Calculated properties

1. Zr3SSeTe4 (space group P3m1), -2% isotropic strain within the (0001) plane: r2SCAN+rVV10 near-Fermi-level density of states (DOS, window half-width ≈ 0.2 eV) 0.204 states/eV per atom, elastic strain energy 6.644 meV per atom, half-trace of the in-plane stress tensor (compression negative) -1.974 GPa
2. GaNbS2 (space group P-6m2): r2SCAN meta-GGA average QTAIM charge of Ga 0.56 e, average QTAIM charge of Nb 1.52 e, average QTAIM charge of S -1.04 e
3. La4Ti3O8S4 (space group C2): r2SCAN meta-GGA formation energy per atom -3.17 eV/atom
4. C10H9NO3S (space group P-1): r2SCAN+rVV10 mean Bader atomic volume of carbon 10.2 Å3, mean Bader atomic volume of hydrogen 6.4 Å3, mean Bader atomic volume of oxygen 19.1 Å3, mean Bader atomic volume of nitrogen 11.3 Å3, mean Bader atomic volume of sulfur 5.9 Å3
5. Li2EuGeS4 (space group I-42m): r2SCAN+U average spin moment per Eu atom including induced moments 6.99 μB
6. Pd5Bi6 (space group Immm): r2SCAN meta-GGA unscreened free-electron (Drude) plasma energy 5.37 eV, lowest principal unscreened plasma frequency 4.87 eV, position of the lowest plasmon resonance 10.72 eV, −Re(ε)/Im(ε) at a wavelength of 633 nm 0.54, total solar absorptance of an opaque surface 34 %, VLT (10 nm film) 28 %
7. Rb4NaF6 (space group R-3c): r2SCAN meta-GGA average spin moment per F atom including induced moments 0.17 μB
8. rutile SnO2 (space group P42/mnm), F on O's site next to N on O's site: HSE06 hybrid DFT (remark: F_O–N_O(+6) can rearrange into a lower defect; F_O–N_O(+6) may not be converged; F_O–N_O(+5) may not be converged; the host may rearrange around F_O–N_O(+5); the host may rearrange around F_O–N_O(+6)) E(5+/6+) - E_VBM 0.18 eV, E_CBM - E(5+/6+) 2.66 eV